Crystal; Space group; Method; Result
Sc3Pd2; P4/mbm, No. 127; r²SCAN; "volume of the unit cell 198.8 Å³; number of atoms in the cell 10"
Ti2RuSi2; P4/mbm, No. 127; r²SCAN; "volume of the unit cell 145.4 Å³; number of formula units Z 2"
CuGaI4; P-42c, No. 112; r²SCAN+rVV10; "volume of the unit cell 421.7 Å³; number of formula units Z 2"
W2CrS6O3; Cmmm, No. 65; PBE; "volume of the unit cell 573.6 Å³; number of formula units Z 2; volume per atom 23.90 Å³"